Calculated properties

Q: What does r2SCAN meta-GGA give for HSY in P-6m2, #187?
A: The cell volume is 45.54 Å³ and the number of atoms in the cell is 3.

Q: What does r²SCAN+U give for Ni5O8 in P63mc?
A: The unit cell volume is 248.8 Å³ and the number of atoms in the cell is 26.

Task: estimate the r²SCAN+rVV10 result for PdSe4Te8Zn11 in P1, #1.
Answer: cell volume V 622.6 Å³, number of formula units Z 1 and volume per atom 25.94 Å³

Q: What does r2SCAN meta-GGA give for PbMgCdO4 in Imma?
A: The cell volume (28 atoms) is 376.3 Å³ and the volume per atom is 13.44 Å³.

Task: estimate the SevenNet-0+D3(BJ) (machine-learned potential) result for BaSrTi2O6 in P4/mmm.
Answer: unit-cell volume (10 atoms) 124.5 Å³ and volume per atom 12.45 Å³

Q: What does r2SCAN meta-GGA give for B8Ti3Zr in P6/mmm, #191?
A: The volume of the conventional unit cell is 108.0 Å³, the number of formula units Z is 1 and the volume per atom is 9.002 Å³.

Q: What does PET-OMat-S (machine-learned potential) give for B2CoFe3 in Fmm2, #42?
A: The unit cell volume (24 atoms) is 214.7 Å³.

Task: estimate the r2SCAN meta-GGA result for Fe6GaPt in Fm-3m, #225.
Answer: volume of the conventional unit cell (32 atoms) 406.7 Å³ and volume per atom 12.71 Å³